DFT results

We ran HSE06 hybrid DFT on tetragonal Rb$_{3}$BN$_{2}$ (I4/mmm) and found that its theoretical band gap is 2.19 eV. We ran PBE0@PBE on trigonal trimagnesium diantimonide (P$\bar{3}$m1) (at 1 GPa) and found that its theoretical band gap is 1.15 eV. As measured, Mg3Sb2 (P-3m1) at ambient pressure has a band gap of 0.82 eV (0 K). We ran HSEsol on orthorhombic silicon(IV) sulfide (+2.4% uniaxial strain along [100]) and found that its theoretical band gap is 3.72 eV. We ran r2SCAN meta-GGA on cubic PtAsS (P2$_{1}$3) and found that its theoretical band gap is 0.00 eV. We ran HSE06@PBE on tetragonal bismuthyl bromide (P4/nmm) and found that its theoretical band gap is 3.03 eV. In the lab, it shows a band gap of 2.7 eV (matlockite, indirect, approximate value). We ran AM05 on orthorhombic TaNbO$_{5}$ (Pmc2$_{1}$) (+1.5% uniaxial strain along [010]) and found that its theoretical band gap is 2.52 eV. We ran HSE03 on cubic LiMgAs (F$\bar{4}$3m) (at 5 GPa) and found that its theoretical band gap is 1.72 eV. When RbCl3 (Pnma) is calculated with G0W0 with spin-orbit coupling, the theoretical band gap is 5.55 eV. When KScP2O6 (P63/mmc) is calculated with DD-r2SCANH, the theoretical band gap is 7.77 eV. When rhombohedral thallium bismuth disulfide (R$\bar{3}$m) is calculated with HSE06 hybrid DFT, the theoretical band gap is 0.67 eV. Experimentally, it has a band gap of 0.4 eV. We ran HSE06 hybrid DFT on cubic Rb$_{2}$KScCl$_{6}$ (Fm$\bar{3}$m) and found that its theoretical band gap is 5.71 eV. We ran HSE06 hybrid DFT on tetragonal NaInTe$_{2}$ (I$\bar{4}$2d) and found that its theoretical band gap is 2.12 eV. We ran DD-RSH-CAM with spin-orbit coupling on orthorhombic rubidium tribromoplumbate (Pnma) and found that its theoretical band gap is 4.16 eV. When SrSb2O2(CO3)2 (Ccc2) is calculated with HSE06 hybrid DFT, the theoretical band gap is 4.22 eV. When TeO2 (P3121) is calculated with r2SCAN meta-GGA, the theoretical band gap is 2.98 eV. Experimentally, TeO2 (α, P41212) has an optical gap of 3.75 eV. When zinc-blende indium monophosphide (F$\bar{4}$3m) is calculated with GW (G0W0@PBE), the theoretical band gap is 1.18 eV. Measurements on it find a band gap of 1.35 eV (cubic (-43m)).